Simulation summary

[the study of adsorption in HSE06+D4 (starting from r2SCAN's structures)] B2 Co1 W2 (space group Immm, no. 71), (112) surface: adsorption energy of O by HSE06+D4 = -1.48 eV
[the study of adsorption in HSE06+D4 (starting from r2SCAN's structures)] Ga1 Nb1 Ti2 (space group Cmcm, no. 63), (001) surface: adsorption energy of O by HSE06+D4 = -3.351 eV